r2SCAN predicts that Ti4InN in Cmcm has an EFG V_zz (In) of -3.04 ×10²¹ V/m², an indium electric field gradient (EFG) asymmetry parameter of 0.43, a magnitude of C_Q(In) of 56.8 MHz, a highest NQR transition frequency for In of 9.33 MHz, an EFG V_zz (N) of 2.05 ×10²¹ V/m² and a nitrogen electric field gradient (EFG) asymmetry parameter of 0.06.

r2SCAN+U predicts that CuRhTeO6 in C2/c has an EFG V_zz (Te) of 6.56 ×10²¹ V/m² and a tellurium electric field gradient (EFG) asymmetry parameter of 0.60.

r2SCAN predicts that SrLa2Co in R-3m has an EFG V_zz (Sr) of -0.68 ×10²¹ V/m², a strontium electric field gradient (EFG) asymmetry parameter of 0.00, a magnitude of C_Q(Sr) of 5.00 MHz, a highest NQR transition frequency for Sr of 0.833 MHz, an EFG V_zz (La) of 2.32 ×10²¹ V/m² and a lanthanum electric field gradient (EFG) asymmetry parameter of 0.00.

r2SCAN gives SrFe2Al9 in P6/mmm an EFG V_zz (Sr) of -1.82 ×10²¹ V/m², a strontium electric field gradient (EFG) asymmetry parameter of 0.00, a magnitude of C_Q(Sr) of 13.4 MHz, a highest NQR transition frequency for Sr of 2.24 MHz, an EFG V_zz (Fe) of 2.39 ×10²¹ V/m² and an iron electric field gradient (EFG) asymmetry parameter of 0.00.